DFT results

lithium cobalt lead oxide LiCoPbO4 in No. 74 / PBE+U / volume of the unit cell (Z = 4) 337.4 Å³
zirconium tin oxide ZrSnO4 in No. 119 / DFT (PBEsol) / volume of the unit cell 168.9 Å³ / number of atoms in the cell 12
PbGeSeS3 in No. 1 / DFT (PBEsol) / volume of the unit cell (Z = 1) 160.1 Å³
ZrTaSe3 in P6322 / DFT (PBE) / volume of the unit cell (Z = 4) 446.4 Å³ / volume per atom 22.32 Å³
D019 ZrNi3 in P63/mmc / DFT (r2SCAN) / volume of the unit cell (Z = 2) 102.6 Å³
cadmium beryllium selenide CdBe2Se3 in No. 9 / r²SCAN+rVV10 / volume of the unit cell 485.3 Å³ / number of formula units Z 4
potassium sodium calcium hydride KNa2CaH5 in No. 71 / DFT (PBEsol) / volume of the unit cell 303.5 Å³ / number of atoms in the cell 18 / volume per atom 16.86 Å³
Al4TeSe5 in No. 5 / DFT (PBEsol) / volume of the unit cell 427.5 Å³ / number of formula units Z 2
calcium magnesium silver germanide CaMg2Ag2Ge3 in No. 115 / DFT (r2SCAN) / volume of the unit cell (Z = 1) 165.8 Å³
strontium tin oxide SrSnO3 in No. 74 / DFT (r2SCAN) / volume of the unit cell 265.4 Å³ / number of atoms in the cell 20 / volume per atom 13.27 Å³
VRuGa intermetallic in No. 107 / TM (remark: doubtful: the cell isn't fully relaxed) / volume of the unit cell (Z = 2) 80.66 Å³
GeSiCSn in No. 156 / DFT-LDA / volume of the unit cell (Z = 1) 70.69 Å³
Rb2Sr2AsSb in No. 99 / DFT (PBEsol) / volume of the unit cell 248.7 Å³ / number of formula units Z 1 / volume per atom 41.45 Å³
potassium calcium iridium oxide K3CaIr2O9 in No. 194 / DFT (r2SCAN) / volume of the unit cell 446.7 Å³ / number of formula units Z 2 / volume per atom 14.89 Å³
lanthanum magnesium nickel germanide LaMgNi2Ge2 in No. 164 / DFT (r2SCAN) / volume of the unit cell (Z = 1) 105.7 Å³ / volume per atom 17.62 Å³
LiNiSn intermetallic in No. 194 / DFT (r2SCAN) / volume of the unit cell 274.1 Å³ / number of formula units Z 6
Ir2Pd2GeSi3 in No. 6 / DFT (PBE) / volume of the unit cell 122.3 Å³ / number of atoms in the cell 8 / volume per atom 15.28 Å³
α-quartz GeO2 / rigid-ion Morse (force field) / volume of the unit cell (9 atoms) 149.6 Å³
titanium ruthenium nickel silicide Ti2RuNiSi2 in No. 166 / PET-OMat-S (machine-learned potential) / volume of the unit cell (hexagonal axes) 279.7 Å³ / number of atoms in the cell 18
Li3Si in P42/mnm / DFT (PBE) / volume of the unit cell 297.9 Å³ / number of atoms in the cell 16 / volume per atom 18.62 Å³
Y2AsO2 in No. 136 / DFT (r2SCAN) / volume of the unit cell (20 atoms) 384.2 Å³
LuNiC2 in Amm2 / revPBE+D3 / volume of the unit cell 89.68 Å³ / number of atoms in the cell 8
silver palladium tin selenide AgPdSnSe4 in No. 74 / DFT (r2SCAN) / volume of the unit cell (Z = 4) 671.7 Å³
La2Al in I4/mcm / DFT (PBE) / volume of the unit cell (12 atoms) 360.1 Å³